First-principles data

According to r2SCAN meta-GGA, Ir2SiZr (space group Cmcm) has a bandgap calculated with spin–orbit coupling (SOC) of 0.00 eV. According to r2SCAN+rVV10, a (100)-oriented NiPS surface (space group Pca21) (t_film = 10.9 Å) has an E_surf of 0.70 J m-2.